With r²SCAN with spin–orbit coupling, we obtain for stannite Ag2CdGeSe4 (remark: The undoped crystal's own electrons and holes change the coefficient by 10 μV/K or more up to 10¹⁹ per cm³ at 600 K and up to 10²⁰ at 900 K, and the second set's often at heavier doping and lower temperature too. Those values, of which some even have their sign reversed, hang on the gap, and on giving electrons and holes the same relaxation time. r2SCAN usually makes a gap too narrow. HSE06 gives these bands a gap of 0.81 eV) an electrical conductivity per relaxation time σ/τ of the undoped material at 300 K of 0.0066 ×10¹⁸ per Ω m s, an electrical conductivity per relaxation time σ/τ of the undoped material at 600 K of 0.26 ×10¹⁸ per Ω m s and an electrical conductivity per relaxation time σ/τ of the undoped material at 900 K of 1.1 ×10¹⁸ per Ω m s.

Calculations on monoclinic RbClF4 [C2/c, #15] with r2SCAN yield an average volume per atom of 17.7 Å³ per atom.

With r²SCAN with HSE06's shift, we obtain for a-Si0.95H0.05 (mass density 2.335 g cm⁻³) (remark: a learned potential made the glass; this method failed a lab check: refractive index) a n at 633 nm of 4.202.

With r2SCAN, we obtain for LaMg4Cu [P-62m] a Drude plasma energy of 3.4 eV, an RMS Fermi speed of 0.41 ×10⁶ m/s, a logarithmic moment ωln of the Eliashberg function of 13 meV, a root-mean-square phonon energy ħω_2 weighted by electron–phonon coupling of 17 meV, a λ⟨ω²⟩ of 100 meV² and a median phonon energy weighted by α²F(ω)/ω of 12 meV.

Calculations on B2 thorium monotelluride with r²SCAN+rVV10 (remark: metallic, and in good metals electrons carry most of the heat) yield a Pugh's ductility index (B/G) of 1.58, a P-wave velocity VP of 3.99 km/s, a transverse speed of sound of 2.34 km/s, an average speed of sound of 2.59 km/s, a TD of 253 K and a κ_min of 0.52 W/m-K.

With AM05, we obtain for Sc2InBN4 [Pm] a direction-averaged hole mass mh (harmonic mean) of 0.717 m_e.

With r2SCAN, we obtain for BaCoRuGe2 [I-4m2] a Ba 5d partial density of states at the Fermi level per eV per Ba atom of 0.28, a Co 3d partial density of states at the Fermi level per eV per Co atom of 0.79, a Ru 4d partial density of states at the Fermi level per eV per Ru atom of 0.61, a Ge 4s partial density of states at the Fermi level per eV per Ge atom of 0.038 and a Ge 4p partial density of states at the Fermi level per eV per Ge atom of 0.20.

With r2SCAN, we obtain for a-HfO2-ZrO2-Al2O3-Y2O3 (molar ratio 42.7:35.4:12.2:9.8) (remark: a learned potential made the glass) a low-frequency dielectric constant of 17.6.